Computed values

CuV3O8 [C2/m, no. 12], -1% isotropic strain within the (010) plane / PBEsol+DMFT / largest lasting moment of a d shell in the paramagnet 0.966 μB / largest instantaneous moment of a d shell 1.571 μB
cubic hafnium nitride (100)/tetragonal zinc aluminum selenide (001) junction / r2SCAN+rVV10 / shortest distance across 2.00 Å / interface dipole -2.35 eV